DFT results

γ-Ca2SiO4 (Pnma), substitutional aluminum impurity at the silicon site (Al_Si); r2SCAN with HSE06 band edges (remark: further charges may be stable); emission FWHM at room temperature for electron capture in charge state 0: 0.73 eV
BeZn3Se4 (I-42m), native selenium interstitial (Se_i); r2SCAN with HSE06 band edges; emission FWHM at room temperature for electron capture in charge state +1: 0.29 eV